First-principles data

Formula; Space group; Functional; Result
Sc₅CaSe₆; C2/m; DFT (r2SCAN); "interband ε2 (0.5 eV) 58; interband ε2 (0.75 eV) 11; interband ε2 (1 eV) 4.5; interband ε2 (1.25 eV) 2.9; interband ε2 (1.5 eV) 2.5; interband ε2 (2 eV) 1.8"
VTaC; P3m1; DFT (r2SCAN); magnetic moment 0.0 μB per atom
NaCaFeH6; F-43m; DFT (r2SCAN); volume 10 Å³ per atom
IrCa₃O₆; P2₁/c; DFT (r2SCAN); elastic constant (C46) 6.2 GPa